Simulation summary

Crystal  Symmetry  Case  Theory  Calculated band gap [eV]  experimental value
orthorhombic Rb2 Sn1 Zn1  Cmcm, no. 63  -  DFT (r2SCAN)  0.65  -
trigonal Hg1 Se1 Sn1 Te1  P3m1, no. 156  -  hybrid DFT (HSE06)  0.00  -
monoclinic Ca2 Cu1 Ir1 O6  P21/c, no. 14  -  hybrid DFT (HSE06)  1.24  -
orthorhombic Al1 Sb3 Sr3  Pnma, no. 62  -  hybrid DFT (HSE06)  0.75  Al1 Sb3 Sr3 (Cmce): band gap 0.7 eV
C13H12FNO4  P-1  -  hybrid DFT (HSE06)  3.59  -
rhombohedral PbZrO3 (lead zirconate)  R-3, no. 148  lattice fixed to that of CaZrO3  vdW-DF3-opt1  2.74  -
full-Heusler MnCo2Sn  -  (001) biaxial strain, ε∥ = +3%, ε⊥ = 0  DFT-PBEsol  0.00  -
Tl2HfBr6  R-3  -  hybrid DFT (HSE06)  4.06  -